{"formula": "rhombohedral BaHfBi2", "sg": "R-3m", "xc": "DFT (PBEsol)", "near-Fermi-level density of states (DOS, window half-width ≈ 0.2 eV) [states/eV per atom]": 0.249, "mean Fermi velocity ⟨vF⟩ [10⁵ m/s]": 5.929}